rev-vdW-DF2 predicts that Cl6 In2 La1 Na1 (R3, no. 146) has a unit cell volume (hexagonal axes, Z = 3) of 922.2 Å³ and a volume per atom of 30.74 Å³. DFT (r2SCAN) gives C1 Si5 (C222, no. 21) a unit cell volume of 392.2 Å³ and a number of atoms in the cell of 24. optB86b-vdW predicts that Cu1 Pd1 Sn2 (P-3m1, no. 164) has a unit cell volume of 77.91 Å³ and a number of atoms in the cell of 4. DFT-PBEsol predicts that Ruddlesden–Popper Sr3Ti2O7 has a unit cell volume of 307.1 Å³ and a number of formula units Z of 2. r2SCAN+rVV10 predicts that Ca1 Ge1 O6 Se1 (P312, no. 149) has a unit cell volume (Z = 1) of 103.3 Å³. DFT-PBEsol predicts that Si7 Sn3 (R3m, no. 160) has a unit cell volume (hexagonal axes) of 721.3 Å³ and a number of formula units Z of 3. DFT-PBEsol gives ordered CsK0.5Rb0.5Se3 (Cm, no. 8) a unit cell volume of 667.4 Å³ and a number of atoms in the cell of 20. DFT (r2SCAN) gives Gd1 I5 La3 Ru1 (P1, no. 1) a unit cell volume (Z = 4) of 1554 Å³. DFT (r2SCAN) predicts that Hg2 Li1 Se2 Te2 Tl1 (C2, no. 5) has a unit cell volume of 503.7 Å³ and a number of atoms in the cell of 16. DFT-PBEsol predicts that Cs2KCr3Te6 (C2/m) has a unit cell volume (24 atoms) of 727.2 Å³. hybrid DFT (HSE06) gives LiRh2In (Fm-3m) a unit cell volume of 234.4 Å³ and a number of atoms in the cell of 16. DFT (r2SCAN) gives Ac1 B6 (P-6m2, no. 187) a unit cell volume of 264.0 Å³ and a number of formula units Z of 3. PET-OMat-S (machine-learned potential) gives Fe5 Si3 (Cmmm, no. 65) a unit cell volume of 169.7 Å³ and a number of formula units Z of 2. DFT (r2SCAN) predicts that δ-HfH2 has a unit cell volume of 103.3 Å³ and a number of formula units Z of 4. DFT (r2SCAN) predicts that ordered Mg0.4Cd0.4Hg0.2Te (Imm2, no. 44) has a unit cell volume of 693.9 Å³ and a number of atoms in the cell of 20. PET-OMat-S (machine-learned potential) predicts that Cd1 Se1 Sn1 Te1 (Pmm2, no. 25) has a unit cell volume (Z = 1) of 120.4 Å³ and a volume per atom of 30.09 Å³.